Simulation summary

Calculations on Ni5Ga6 in P4/mmm with r2SCAN yield a shear modulus of 56.6 GPa and a Young's modulus of 152 GPa.